Q: What does r2SCAN meta-GGA give for CsGa3F9 [P6/mmm]?
A: The spin polarization P of the electric current (P < 0 for minority spin) is 0.00 %, the smallest principal plasma frequency is 1.76 eV, the maximum directional plasma frequency ω_p,max is 3.19 eV, the bulk resistivity times mean free path, ρ_0λ is 65.9 10⁻¹⁶ Ω m², the minimum ρλ over the transport axes is 37.3 10⁻¹⁶ Ω m² and the worst-axis ρλ product is 106.8 10⁻¹⁶ Ω m².